DFT results

anti-Ruddlesden-Popper Ca4Sb2O (I4/mmm), (001) surface, ending in Ca over Sb, from the bulk band edges by hybrid DFT (HSE06) → surface ionization energy 4.1 eV
Ca5 S1 Se4 (No. 71), (001)-oriented surface, top layer a half-occupied layer of CaSe, then CaSe and CaS, from the bulk band edges by r²SCAN+rVV10 → surface ionization energy 5.0 eV
Cs1 Se3 Te1 (No. 14), (10$\bar{2}$)-oriented surface by r²SCAN+rVV10 → surface ionization energy 3.5 eV
C2 K1 O6 Sc1 (No. 148), (0001)-oriented surface by DFT (r2SCAN) → surface ionization energy 4.8 eV
NaLa6OsI12 (R-3), (10-11) surface, ending in half a plane of Na over I, from the bulk band edges by r²SCAN+rVV10 → surface ionization energy 4.0 eV
Ag3 Cu3 P2 S8 (No. 1), (010)-oriented surface, top layer S, then Cu$_{2}$S, from the bulk band edges by hybrid DFT (HSE06) → surface ionization energy 6.0 eV
zirconium selenite (Zr(SeO$_{3}$)$_{2}$) (No. 14), (011)-oriented surface, top layer O, then Se and O, from the bulk band edges by hybrid DFT (HSE06) → surface ionization energy 8.8 eV
O5 Sr2 W1 (No. 62), (100)-oriented surface, top layer a half-occupied layer of O, then Sr, from the bulk band edges by hybrid DFT (HSE06) → surface ionization energy 6.2 eV